tetragonal As3S3O2 (I4/mmm)
functional: r²SCAN+D3(BJ)
volume of the conventional unit cell: 508.4 Å³
number of formula units Z: 4

orthorhombic Ba2SeI2 (Ibam)
functional: MACE-MPA-0+D3(BJ) (machine-learned potential)
volume of the conventional unit cell (Z = 4): 918.6 Å³
volume per atom: 45.93 Å³

trigonal Zn2Mn2Nb2O9 (P-3c1)
functional: r2SCAN
volume of the conventional unit cell: 335.7 Å³
number of atoms in the cell: 30
volume per atom: 11.19 Å³

TaNbWSi6 (Fmm2)
functional: PBEsol
volume of the conventional unit cell: 505.9 Å³
number of formula units Z: 4

rhombohedral Na4CdP2 (R-3m)
functional: r2SCAN
volume of the conventional unit cell (hexagonal axes, Z = 3): 552.3 Å³
volume per atom: 26.30 Å³

orthorhombic BiSBr (Pnma)
functional: r²SCAN+rVV10
volume of the conventional unit cell (Z = 4): 349.8 Å³

Ba3Ga4O9 (P-1)
functional: r2SCAN
volume of the conventional unit cell: 536.0 Å³
number of formula units Z: 2

orthorhombic Rb2AgHgBr5 (Cmc21)
functional: r²SCAN+rVV10
volume of the conventional unit cell: 1146 Å³
number of formula units Z: 4